Computed values

According to r2SCAN meta-GGA, Al5Ir2 [P63/mmc] has a worst-axis ρ0λ of 85.9 ×10⁻¹⁶ Ω m².

According to r2SCAN meta-GGA, NiMnNb [Imma] has a worst-axis ρ0λ of 17.7 ×10⁻¹⁶ Ω m².

According to r2SCAN meta-GGA, In3IrNb12 [Pmmm] has a worst-axis ρ0λ of 21.7 ×10⁻¹⁶ Ω m².

At the r2SCAN meta-GGA level, AgAu5Zn4 [P4/mmm] shows a worst-axis ρ0λ of 12.0 ×10⁻¹⁶ Ω m².

At the r2SCAN meta-GGA level, Pd9Sr2Ba [R-3m] shows a worst-axis ρ0λ of 41.9 ×10⁻¹⁶ Ω m².

At the r2SCAN meta-GGA level, CoNdSi2 [Cmcm] shows a worst-axis ρ0λ of 36.8 ×10⁻¹⁶ Ω m².

According to r2SCAN meta-GGA, RhSbSe [Pmn21] has a worst-axis ρ0λ of 280 ×10⁻¹⁶ Ω m².

According to r2SCAN meta-GGA, Pt2SrP [P6222] has a worst-axis ρ0λ of 28.9 ×10⁻¹⁶ Ω m².

According to r2SCAN meta-GGA, Al2GaTa [I4/mmm] has a worst-axis ρ0λ of 62.1 ×10⁻¹⁶ Ω m².

At the r2SCAN meta-GGA level, Au3AgMg2Y3 [Amm2] shows a worst-axis ρ0λ of 20.6 ×10⁻¹⁶ Ω m².

At the r2SCAN meta-GGA level, ZnAu4Ca2Si3 [P-4m2] shows a worst-axis ρ0λ of 17.0 ×10⁻¹⁶ Ω m².

At the r2SCAN meta-GGA level, GaTaTi2C2 [P63/mmc] shows a worst-axis ρ0λ of 20.3 ×10⁻¹⁶ Ω m².